First-principles data

We ran DFT (r2SCAN) on strontium gallium oxide (Sr2Ga2O5) [Pbca] and found that its mean free path above which phonons carry half of the heat at 300 K (Boltzmann transport, r²SCAN) is 35.8 nm and its 4ph scattering rate Γ_4ph normalised by the total rate for heat-carrying modes at 300 K (BTE with r2SCAN force constants) is 12.3 %. We ran r²SCAN+rVV10 on tin tungsten oxide (Sn2WO5) [P2_1/c] and found that its mean free path above which phonons carry half of the heat at 300 K (Boltzmann transport, r²SCAN) is 15.5 nm and its 4ph scattering rate Γ_4ph normalised by the total rate for heat-carrying modes at 300 K (BTE with r2SCAN force constants) is 12.1 %. When yttrium gold telluride (Y4AuTe3) [Cmmm] is calculated with r²SCAN+rVV10, the mean free path above which phonons carry half of the heat at 300 K (Boltzmann transport, r²SCAN) is 24.4 nm and the 4ph scattering rate Γ_4ph normalised by the total rate for heat-carrying modes at 300 K (BTE with r2SCAN force constants) is 11.1 %. When CsNdMnS3 [Cmcm] is calculated with r²SCAN+rVV10, the mean free path above which phonons carry half of the heat at 300 K (Boltzmann transport, r²SCAN) is 11.3 nm and the 4ph scattering rate Γ_4ph normalised by the total rate for heat-carrying modes at 300 K (BTE with r2SCAN force constants) is 13.6 %.